First-principles data

formula	space group	theory	result
Na3DyCl6	P21/c	r2SCAN+rVV10	minimum dysprosium–chlorine bond distance d_min 2.61 Å; minimum sodium–chlorine bond distance d_min 2.69 Å
Ag2CuTeSe4	I-4	r2SCAN+rVV10	minimum copper–selenium bond distance d_min 2.37 Å; minimum silver–selenium bond distance d_min 2.61 Å; minimum tellurium–selenium bond distance d_min 2.67 Å
BaLaSi4N7	P63mc	r²SCAN	minimum silicon–nitrogen bond distance d_min 1.70 Å; minimum lanthanum–nitrogen bond distance d_min 2.44 Å; minimum barium–nitrogen bond distance d_min 3.03 Å
CsNa2Bi	Pmmn	r2SCAN+rVV10	minimum sodium–bismuth bond distance d_min 3.21 Å; minimum cesium–sodium bond distance d_min 4.01 Å
Na2MgZnBi2	Ibam	r2SCAN+rVV10	minimum zinc–bismuth bond distance d_min 2.86 Å; minimum magnesium–bismuth bond distance d_min 2.93 Å; minimum sodium–bismuth bond distance d_min 3.24 Å
Rh2Te2IBr	Cm	r2SCAN+rVV10	minimum rhodium–tellurium bond distance d_min 2.57 Å; minimum rhodium–bromine bond distance d_min 2.68 Å; minimum rhodium–iodine bond distance d_min 2.75 Å
BaMgB2O5	P21/c	r²SCAN	minimum boron–oxygen bond distance d_min 1.35 Å; minimum magnesium–oxygen bond distance d_min 2.01 Å; minimum barium–oxygen bond distance d_min 2.66 Å
LiSr3Cd	Cmcm	r²SCAN	minimum lithium–strontium bond distance d_min 3.55 Å; minimum strontium–cadmium bond distance d_min 3.55 Å
Zr5TiRh6	C2/m	r²SCAN	minimum titanium–rhodium bond distance d_min 2.64 Å; minimum zirconium–rhodium bond distance d_min 2.68 Å
Ca2UF8	I4/mmm	r2SCAN+U	minimum uranium–fluorine bond distance d_min 2.29 Å; minimum calcium–fluorine bond distance d_min 2.36 Å
CsRbFe2I8	C2/m	r2SCAN+U+rVV10	minimum iron–iodine bond distance d_min 2.55 Å; minimum rubidium–iodine bond distance d_min 3.73 Å; minimum cesium–iodine bond distance d_min 3.80 Å
La2GdO3	P-3m1	r²SCAN	minimum gadolinium–oxygen bond distance d_min 2.40 Å; minimum lanthanum–oxygen bond distance d_min 2.54 Å